{"compound": "In1 O6 Ta1 Ti1", "space_group": "P21/c", "method": "AMSET (r2SCAN's bands fitted to HSE06's, with spin-orbit coupling)", "AMSET hole drift mobility at T = 300 K [cm²/(V s)]": 8, "Seebeck coefficient calculated with AMSET at 300 K and a hole concentration of 10¹⁹ cm⁻³ [uV/K]": 516, "σ (p = 10¹⁹ cm⁻³, 300 K, AMSET) [S/cm]": 9, "μh (AMSET, 300 K, second-best axis) [cm²/(V s)]": 5, "AMSET-calculated mobility at 300 K for a hole concentration of 10¹⁹ cm⁻³ [cm²/(V s)]": 6, "polar optical phonon scattering rate of holes in the pure crystal at 300 K [per ps]": 42.5}
{"compound": "F1 Se1 Y1", "space_group": "P-6m2", "system": "temperature: 300, bands: hse06, carriers: holes, doping: 19", "method": "AMSET (r2SCAN's bands fitted to HSE06's, with spin-orbit coupling)", "AMSET hole drift mobility at T = 300 K [cm²/(V s)]": 20, "μh (AMSET, 300 K, second-best axis) [cm²/(V s)]": 26, "relative contribution of polar optical phonons to hole scattering in the pure crystal at 300 K [%]": 89, "polar optical phonon scattering rate of holes in the pure crystal at 300 K [per ps]": 96.3, "AMSET-calculated mobility at 300 K for a hole concentration of 10¹⁹ cm⁻³ [cm²/(V s)]": 28, "σ (p = 10¹⁹ cm⁻³, 300 K, AMSET) [S/cm]": 45}
{"compound": "rosiaite-type PbSb2O6", "system": "temperature: 300, carriers: holes, doping: 19", "method": "AMSET in r2SCAN with spin-orbit coupling", "AMSET hole drift mobility at T = 300 K [cm²/(V s)]": 12, "Seebeck coefficient calculated with AMSET at 300 K and a hole concentration of 10¹⁹ cm⁻³ [uV/K]": 274, "AMSET power factor S²σ at optimal hole doping at 300 K [μW/(cm K²)]": 7.7}
{"compound": "Be1 Li6 O4", "space_group": "P63mc", "system": "temperature: 300, bands: hse06, carriers: holes, doping: 19", "method": "AMSET (r2SCAN's bands fitted to HSE06's, with spin-orbit coupling)", "AMSET hole drift mobility at T = 300 K [cm²/(V s)]": 8, "μh (AMSET, 300 K, second-best axis) [cm²/(V s)]": 6, "relative contribution of polar optical phonons to hole scattering in the pure crystal at 300 K [%]": 76, "polar optical phonon scattering rate of holes in the pure crystal at 300 K [per ps]": 46.1, "AMSET-calculated mobility at 300 K for a hole concentration of 10¹⁹ cm⁻³ [cm²/(V s)]": 5, "σ (p = 10¹⁹ cm⁻³, 300 K, AMSET) [S/cm]": 8}